Calculated properties

* LaZn2 in P6/mmm: GGA-PBEsol unit cell volume (3 atoms) 64.24 Å³
* Cr2As in Fm-3m: LDA (remark: not the ground state) unit cell volume (Z = 4) 170.0 Å³